First-principles data

Q: What does r²SCAN give for Be8 Na5 O11 Rb1 (space group P-1, No. 2)?
A: The energy above hull is 0.0 meV/atom, the cohesive energy is 5.14 eV/atom and the density is 2.77 g/cm³.

Q: What does r²SCAN+U give for Cr(BF4)2 (space group C2/c)?
A: The effective density of valence states at 300 K is 8.4e+20 per cm³ and the distance to the next valence band of its spin is 0.00 eV.

Task: estimate the r²SCAN+rVV10 result for AgTaF6 (001) covered by Pt (100), lattice match 3 (remark: this method failed a lab check: work of separation).
Answer: work of separation 0.877 J/m²

Q: What does PET-OMat-S (machine-learned potential) give for B2 C1 La1 (space group R-3m, No. 166)?
A: The elastic constant C44 is 79.41 GPa, the highest zone-centre vibration of the computed cell is 1367 cm⁻¹, the Poisson's ratio (Hill average) is 0.210, the longitudinal speed of sound in a polycrystal is 7.057 km/s, the transverse speed of sound in a polycrystal is 4.278 km/s and the elastic Debye temperature is 602.2 K.

Task: estimate the r²SCAN result for Al1 Fe6 Ga1 (space group P4/mmm, No. 123).
Answer: shear modulus 52.5 GPa, Young's modulus 143 GPa, Poisson ratio 0.36, density 7.42 g/cm³, hydrostatic bulk modulus 173 GPa and universal anisotropy index 16

Task: estimate the r²SCAN+SOC result for free carriers (electrons) in O8 Sr2 Ti3 (space group C2/m, No. 12).
Answer: highest power factor over relaxation time (300 K) 16 ×10¹⁰ W/(m K² s), highest power factor over relaxation time (600 K) 29 ×10¹⁰ W/(m K² s) and highest power factor over relaxation time (900 K) 34 ×10¹⁰ W/(m K² s)

Task: estimate the r²SCAN result for Al6 Gd2 Rh1 Si4 (space group R-3m, No. 166) (remark: the magnetic order is undecided).
Answer: largest atomic moment 7.07 μB, magnetisation 0.66 T, size of the spin polarisation at Fermi level 14 % and lead of parallel spins over the best other order 2 meV per magnetic atom

Task: estimate the HSE result for Ag2 In1 Mn1 S4 (space group I-4, No. 82).
Answer: computed band gap 0.0 eV

Q: What does r²SCAN give for Mg2Ag3Zn (space group Cmmm)?
A: The wavelength (dip in reflectance) is 590 nm and the reflectance (dip in reflectance) is 53 %.

Task: estimate the r²SCAN+U result for Cr3 F12 Mo1 Rb2 (space group C2/m, No. 12).
Answer: mean Bader charge (Rb) 0.94 e, mean Bader charge (Cr) 1.78 e, mean Bader charge (Mo) 2.16 e and mean Bader charge (F) -0.78 e

Task: estimate the r²SCAN+rVV10 result for Ag2 Al1 Sc1 Te4 (space group I-4, No. 82).
Answer: rms displacement at 298 K (Te, c) 0.158 Å and rms displacement at 298 K (Te, perpendicular to c) 0.150 Å

Task: estimate the r²SCAN result for the (010) facet of Ag2 O4 Si1 Zn1 (space group Pc, No. 7) (O termination above AgZnO, from the bulk band edges).
Answer: surface ionization energy 6.1 eV

Q: What does PET-MAD-S 1.6 (machine-learned potential) give for Al1 Pt1 Ti1 (space group P63/mmc, No. 194)?
A: The volume is 15 Å³/atom.

Q: What does r²SCAN give for Cs3 F7 Zr1 (space group Cm, No. 8)?
A: The electron effective mass is 0.56 m_e.

Q: What does GGA-PBEsol give for Mn1 Zn1 (space group P4/mmm, No. 123) (with the lattice vectors of MnAl)?
A: The longitudinal speed of sound in a polycrystal is 4.877 km/s, the transverse speed of sound in a polycrystal is 2.580 km/s and the elastic Debye temperature is 367.4 K.

Q: What does r²SCAN+rVV10 give for In2Ge3Sb2 (space group Pm)?
A: The density is 5.56 g/cm³, the energy above competing phases is 51 meV/atom, the cohesive energy is 3.36 eV/atom and the states at Fermi level is 0.02 per eV per atom.

Q: What does r²SCAN give for Al3 As2 B1 N2 (space group P3m1, No. 156) (remark: without LO-TO splitting)?
A: The highest zone-center phonon is 872 cm-1.

Q: What does r²SCAN+U give for Fe1 K2 O7 P2 (space group P-421m, No. 113)?
A: The energy above hull is 0.0 meV/atom and the density is 2.82 g/cm³.

Q: What does r²SCAN give for Cd1 Cu1 Ga1 S3 (space group Cm, No. 8) (600 K)?
A: The frequency below which heat is carried in 100 nm grains (50%) is 44 cm-1 and the frequency below which heat is carried in 100 nm grains (90%) is 101 cm-1.

Q: What does r²SCAN give for As1 Co1 Sb1 (space group P21/c, No. 14)?
A: The energy above hull is 0.0 meV/atom, the cohesive energy is 3.59 eV/atom, the density is 8.05 g/cm³ and the formation energy with spin-orbit coupling is -0.211 eV/atom.

Task: estimate the r²SCAN result for CaZn7O8 (space group P3m1).
Answer: elastic constant (C11) 188 GPa, elastic constant (C12) 121 GPa, elastic constant (C13) 108 GPa, elastic constant (C33) 184 GPa, elastic constant (C44) 34.3 GPa and elastic constant (C14) 1.9 GPa

Q: What does r²SCAN give for Bi2NiCoO6 (space group P21/c)?
A: The states at Fermi level with spin-orbit coupling is 0.39 per eV per atom.

Task: estimate the r²SCAN result for the 121Sb Mössbauer spectrum of LiTl2SbO6 (space group R3).
Answer: isomer shift against InSb (Sb) 7.64 mm/s, quadrupole coupling (Sb) -0.44 mm/s, field gradient Vzz (Sb) 1.01 ×10²¹ V/m² and field gradient's asymmetry (Sb) 0.00

Q: What does HSE06+SOC give for As2 Au1 K5 (space group P63/mmc, No. 194)?
A: The undoped carriers of each sign (600 K) is 6.3e+15 per cm³ and the undoped carriers of each sign (900 K) is 2.9e+17 per cm³.